Calculated properties

r2SCAN gives PtIr2Rb2Ge3 [Pmmn] a cell volume V of 421.3 Å³ and a number of formula units Z of 2. HSE06 gives TiTaWRu3 [P3m1] a cell volume V of 89.20 Å³, a number of atoms in the cell of 6 and a volume per atom of 14.87 Å³. LDA gives Ge4STe3 [Pm] a cell volume V of 193.2 Å³ and a number of atoms in the cell of 8. HSE06 gives SnSc5ZrAl [Amm2] a cell volume V of 356.4 Å³ and a number of formula units Z of 2. HSE06 gives Hf2CN [P4/nmm] a cell volume V (Z = 2) of 96.30 Å³ and a volume per atom of 12.04 Å³. r2SCAN predicts that PtTa [Pmma] has a cell volume V (4 atoms) of 64.75 Å³. BEEF-vdW predicts that Ga8N5P3 [P3m1] has a cell volume V of 240.5 Å³, a number of atoms in the cell of 16 and a volume per atom of 15.03 Å³. PBEsol predicts that Ga3P2As [C222] has a cell volume V of 502.0 Å³, a number of atoms in the cell of 24 and a volume per atom of 20.92 Å³. GAM predicts that ZrGa7 [Fm-3m] has a cell volume V of 560.6 Å³, a number of formula units Z of 4 and a volume per atom of 17.52 Å³. r2SCAN gives Mg4Cu3Bi4 [P-4m2] a cell volume V (Z = 1) of 249.6 Å³. MACE-MPA-0 (machine-learned potential) predicts that SnTa3Te6 [P6_3/mcm] has a cell volume V of 592.9 Å³ and a number of atoms in the cell of 20. r2SCAN+rVV10 gives YLaS3 [Pnma] a cell volume V (Z = 4) of 464.2 Å³ and a volume per atom of 23.21 Å³. PBE predicts that HfTi3MoN5 [R3m] has a cell volume V (hexagonal axes) of 303.9 Å³, a number of formula units Z of 3 and a volume per atom of 10.13 Å³. PBE predicts that Al3In3P3SbAs2 [P31m] has a cell volume V (Z = 1) of 309.2 Å³. HSE06 gives La4PtNiPd2 [Pmm2] a cell volume V of 200.3 Å³, a number of atoms in the cell of 8 and a volume per atom of 25.04 Å³. r2SCAN gives gamma-CuBr [F-43m] a cell volume V of 180.9 Å³ and a number of atoms in the cell of 8. PBEsol gives alpha-Ag2S a cell volume V of 222.4 Å³, a number of formula units Z of 4 and a volume per atom of 18.53 Å³. r2SCAN predicts that Ga4Pt2MgY [Amm2] has a cell volume V of 283.7 Å³, a number of formula units Z of 2 and a volume per atom of 17.73 Å³. r2SCAN gives Re2WTi [Fm-3m] a cell volume V of 242.1 Å³, a number of formula units Z of 4 and a volume per atom of 15.13 Å³. r2SCAN+rVV10 predicts that Ga3AlN4 [P3m1] has a cell volume V of 88.57 Å³, a number of atoms in the cell of 8 and a volume per atom of 11.07 Å³. GFN1-xTB (tight binding) gives TaSi3C2Ge2 [P3m1] a cell volume V (Z = 1) of 116.5 Å³ and a volume per atom of 14.57 Å³. r2SCAN+SOC gives BiY2O2 [I4/mmm] a cell volume V (Z = 2) of 201.2 Å³ and a volume per atom of 20.12 Å³. PBEsol gives VSiGe [P3_112] a cell volume V of 120.7 Å³ and a number of atoms in the cell of 9. MACE-MPA-0 (machine-learned potential) gives AlGaP2 [Pm] a cell volume V of 333.1 Å³ and a number of formula units Z of 4.